HSE06 with spin–orbit coupling run on hexagonal strontium monoaluminate (P6₃), electron transport finished: maximum S²σ/τ at room temperature = 2.7 ×10¹⁰ W/(m K² s), maximum S²σ/τ at 600 K = 7.5 ×10¹⁰ W/(m K² s), maximum S²σ/τ at 900 K = 14 ×10¹⁰ W/(m K² s)
HSE06 with spin–orbit coupling run on CaCuP (P6₃/mmc), valence-band holes finished: maximum S²σ/τ at room temperature = 5.1 ×10¹⁰ W/(m K² s), maximum S²σ/τ at 600 K = 15 ×10¹⁰ W/(m K² s), maximum S²σ/τ at 900 K = 27 ×10¹⁰ W/(m K² s)
r2SCAN with spin–orbit coupling run on AgNbO₈P₂ (C2/m), electron transport finished: maximum S²σ/τ at room temperature = 12 ×10¹⁰ W/(m K² s), maximum S²σ/τ at 600 K = 23 ×10¹⁰ W/(m K² s), maximum S²σ/τ at 900 K = 29 ×10¹⁰ W/(m K² s)
HSE06 with spin–orbit coupling run on chalcopyrite silver gallium ditelluride, valence-band holes finished: max. power factor/τ (Seebeck magnitude ≥ 100 μV/K, T = 300 K) = 4.6 ×10¹⁰ W/(m K² s)
HSE06 with spin–orbit coupling run on NaNbSe₂ (P6₃/mmc), electron transport finished: maximum S²σ/τ at room temperature = 22 ×10¹⁰ W/(m K² s), maximum S²σ/τ at 600 K = 59 ×10¹⁰ W/(m K² s), maximum S²σ/τ at 900 K = 90 ×10¹⁰ W/(m K² s)
r2SCAN with spin–orbit coupling run on Cl₆Cs₂HgPd (I4/mmm), electron transport (remark: The undoped crystal's own electrons and holes change the coefficient by 10 μV/K or more up to 10¹⁸ per cm³ at 900 K, and the second set's often at heavier doping and lower temperature too. Those values hang on the gap, and on giving electrons and holes the same relaxation time. r2SCAN usually makes a gap too narrow. HSE06 gives these bands a gap of 2.15 eV) finished: maximum S²σ/τ at room temperature = 13 ×10¹⁰ W/(m K² s), maximum S²σ/τ at 600 K = 27 ×10¹⁰ W/(m K² s), maximum S²σ/τ at 900 K = 33 ×10¹⁰ W/(m K² s)
HSE06 with spin–orbit coupling run on MgGa2SiAs4 (I-42m), holes finished: max. power factor/τ (Seebeck magnitude ≥ 100 μV/K, T = 300 K) = 8.0 ×10¹⁰ W/(m K² s), max. power factor/τ (Seebeck magnitude ≥ 100 μV/K, T = 600 K) = 32 ×10¹⁰ W/(m K² s)
HSE06 with spin–orbit coupling run on BaBiO₆SbSr (R3), electron transport finished: max. power factor/τ (Seebeck magnitude ≥ 100 μV/K, T = 300 K) = 8.5 ×10¹⁰ W/(m K² s)
r2SCAN with spin–orbit coupling run on MgS₄Zn₃ (P4̄3m), valence-band holes finished: maximum S²σ/τ at room temperature = 19 ×10¹⁰ W/(m K² s), maximum S²σ/τ at 600 K = 53 ×10¹⁰ W/(m K² s), maximum S²σ/τ at 900 K = 90 ×10¹⁰ W/(m K² s)
HSE06 with spin–orbit coupling run on PbBPO5 (P3121), holes finished: maximum S²σ/τ at room temperature = 15 ×10¹⁰ W/(m K² s), maximum S²σ/τ at 600 K = 20 ×10¹⁰ W/(m K² s), maximum S²σ/τ at 900 K = 23 ×10¹⁰ W/(m K² s)
r2SCAN with spin–orbit coupling run on α-NaFeO2-type SrHfN2 (R-3m), holes (remark: The undoped crystal's own electrons and holes change the coefficient by 10 μV/K or more up to 10¹⁸ per cm³ at 600 K and up to 10¹⁹ at 900 K, and the second set's often at heavier doping and lower temperature too. Those values, of which some even have their sign reversed, hang on the gap, and on giving electrons and holes the same relaxation time. r2SCAN usually makes a gap too narrow. HSE06 gives these bands a gap of 1.13 eV) finished: maximum S²σ/τ at room temperature = 6.5 ×10¹⁰ W/(m K² s), maximum S²σ/τ at 600 K = 30 ×10¹⁰ W/(m K² s), maximum S²σ/τ at 900 K = 64 ×10¹⁰ W/(m K² s)
r2SCAN with spin–orbit coupling run on lanthanum oxide nitrate (LaO(NO₃)) (Pcca), electron transport (remark: The electrons are so heavy that they may hop rather than move in bands, which the calculation assumes) finished: maximum S²σ/τ at room temperature = 8.0 ×10¹⁰ W/(m K² s), maximum S²σ/τ at 600 K = 10 ×10¹⁰ W/(m K² s), maximum S²σ/τ at 900 K = 10 ×10¹⁰ W/(m K² s)
r2SCAN with spin–orbit coupling run on vacancy-ordered double perovskite cesium titanium(IV) chloride, electron transport finished: maximum S²σ/τ at room temperature = 12 ×10¹⁰ W/(m K² s), maximum S²σ/τ at 600 K = 13 ×10¹⁰ W/(m K² s), maximum S²σ/τ at 900 K = 11 ×10¹⁰ W/(m K² s)
HSE06 with spin–orbit coupling run on CdSe₄Zn₃ (Amm2), valence-band holes finished: max. power factor/τ (Seebeck magnitude ≥ 100 μV/K, T = 300 K) = 6.5 ×10¹⁰ W/(m K² s)
r2SCAN with spin–orbit coupling run on gallium monoarsenide (GaAs), electron transport finished: max. power factor/τ (Seebeck magnitude ≥ 100 μV/K, T = 300 K) = 0.87 ×10¹⁰ W/(m K² s)
r2SCAN with spin–orbit coupling run on tellurium(IV) oxide (TeO₂) (Fdd2), valence-band holes finished: maximum S²σ/τ at room temperature = 25 ×10¹⁰ W/(m K² s), maximum S²σ/τ at 600 K = 43 ×10¹⁰ W/(m K² s), maximum S²σ/τ at 900 K = 53 ×10¹⁰ W/(m K² s)
HSE06 with spin–orbit coupling run on orthorhombic silicon diarsenide, electron transport finished: maximum S²σ/τ at room temperature = 15 ×10¹⁰ W/(m K² s), maximum S²σ/τ at 600 K = 44 ×10¹⁰ W/(m K² s), maximum S²σ/τ at 900 K = 73 ×10¹⁰ W/(m K² s)
r2SCAN with spin–orbit coupling run on CdK₂O₆Se₂ (R3̄m), electron transport finished: maximum S²σ/τ at room temperature = 12 ×10¹⁰ W/(m K² s), maximum S²σ/τ at 600 K = 21 ×10¹⁰ W/(m K² s), maximum S²σ/τ at 900 K = 26 ×10¹⁰ W/(m K² s)
r2SCAN with spin–orbit coupling run on Cu₂GaInTe₄ (I4̄), electron transport (remark: The undoped crystal's own electrons and holes change the coefficient by 10 μV/K or more up to 10¹⁸ per cm³ at 900 K, and the second set's often at heavier doping and lower temperature too. Those values hang on the gap, and on giving electrons and holes the same relaxation time. r2SCAN usually makes a gap too narrow. HSE06 gives these bands a gap of 1.00 eV) finished: maximum S²σ/τ at room temperature = 9.1 ×10¹⁰ W/(m K² s), maximum S²σ/τ at 600 K = 31 ×10¹⁰ W/(m K² s), maximum S²σ/τ at 900 K = 55 ×10¹⁰ W/(m K² s)
r2SCAN with spin–orbit coupling run on HgC₄N₃H₅Cl₂ (P2₁/m), valence-band holes finished: maximum S²σ/τ at room temperature = 15 ×10¹⁰ W/(m K² s), maximum S²σ/τ at 600 K = 31 ×10¹⁰ W/(m K² s), maximum S²σ/τ at 900 K = 37 ×10¹⁰ W/(m K² s)
r2SCAN with spin–orbit coupling run on β-SrCN2 (R-3m), electrons finished: maximum S²σ/τ at room temperature = 3.3 ×10¹⁰ W/(m K² s), maximum S²σ/τ at 600 K = 9.0 ×10¹⁰ W/(m K² s), maximum S²σ/τ at 900 K = 16 ×10¹⁰ W/(m K² s)
HSE06 with spin–orbit coupling run on H₅O₈P₂Tl (C2/c), electron transport finished: maximum S²σ/τ at room temperature = 6.6 ×10¹⁰ W/(m K² s), maximum S²σ/τ at 600 K = 8.6 ×10¹⁰ W/(m K² s), maximum S²σ/τ at 900 K = 7.8 ×10¹⁰ W/(m K² s)
r2SCAN with spin–orbit coupling run on LaOSbZn (P4/nmm), electron transport (remark: The undoped crystal's own electrons and holes change the coefficient by 10 μV/K or more up to 10¹⁹ per cm³ at 300 K, up to 10¹⁹ at 600 K and up to 10²⁰ at 900 K, and the second set's often at heavier doping and lower temperature too. Those values hang on the gap, and on giving electrons and holes the same relaxation time. r2SCAN can close a real gap. HSE06 gives these bands a gap of 0.36 eV) finished: maximum S²σ/τ at room temperature = 3.9 ×10¹⁰ W/(m K² s), maximum S²σ/τ at 600 K = 7.8 ×10¹⁰ W/(m K² s), maximum S²σ/τ at 900 K = 10 ×10¹⁰ W/(m K² s)
HSE06 with spin–orbit coupling run on In3AlP4 (P-43m), electrons finished: max. power factor/τ (Seebeck magnitude ≥ 100 μV/K, T = 300 K) = 1.4 ×10¹⁰ W/(m K² s)
r2SCAN with spin–orbit coupling run on ErNaS₂ (R3̄m), valence-band holes finished: max. power factor/τ (Seebeck magnitude ≥ 100 μV/K, T = 300 K) = 12 ×10¹⁰ W/(m K² s)
HSE06 with spin–orbit coupling run on CaO₆TiW (P3̄1c), valence-band holes finished: maximum S²σ/τ at room temperature = 19 ×10¹⁰ W/(m K² s), maximum S²σ/τ at 600 K = 27 ×10¹⁰ W/(m K² s), maximum S²σ/τ at 900 K = 30 ×10¹⁰ W/(m K² s)
r2SCAN with spin–orbit coupling run on SmCuPb (P63mc), electrons (remark: The undoped crystal's own electrons and holes change the coefficient by 10 μV/K or more up to 10²¹ per cm³ at 300 K, up to 10²¹ at 600 K and up to 10²¹ at 900 K, and the second set's often at heavier doping and lower temperature too. Those values hang on the overlap, and on giving electrons and holes the same relaxation time. r2SCAN can close a real gap. In the DFT code and without spin-orbit coupling, HSE06 gives these bands no gap) finished: maximum S²σ/τ at room temperature = 3.6 ×10¹⁰ W/(m K² s), maximum S²σ/τ at 600 K = 12 ×10¹⁰ W/(m K² s), maximum S²σ/τ at 900 K = 19 ×10¹⁰ W/(m K² s)
HSE06 with spin–orbit coupling run on MoO₅Sr₂ (P1), electron transport finished: maximum S²σ/τ at room temperature = 9.8 ×10¹⁰ W/(m K² s), maximum S²σ/τ at 600 K = 19 ×10¹⁰ W/(m K² s), maximum S²σ/τ at 900 K = 26 ×10¹⁰ W/(m K² s)
HSE06 with spin–orbit coupling run on CdInPSe (R3m), valence-band holes finished: max. power factor/τ (Seebeck magnitude ≥ 100 μV/K, T = 300 K) = 7.5 ×10¹⁰ W/(m K² s), max. power factor/τ (Seebeck magnitude ≥ 100 μV/K, T = 600 K) = 33 ×10¹⁰ W/(m K² s)
HSE06 with spin–orbit coupling run on TiSnF6 (C2/c), holes finished: maximum S²σ/τ at room temperature = 13 ×10¹⁰ W/(m K² s)
HSE06 with spin–orbit coupling run on potassium trichlorocadmate (KCdCl₃) (Pnma), electron transport finished: maximum S²σ/τ at room temperature = 2.6 ×10¹⁰ W/(m K² s), maximum S²σ/τ at 600 K = 7.3 ×10¹⁰ W/(m K² s), maximum S²σ/τ at 900 K = 12 ×10¹⁰ W/(m K² s)
HSE06 with spin–orbit coupling run on B₁₂C₂Mg (Imma), valence-band holes finished: max. power factor/τ (Seebeck magnitude ≥ 100 μV/K, T = 300 K) = 18 ×10¹⁰ W/(m K² s)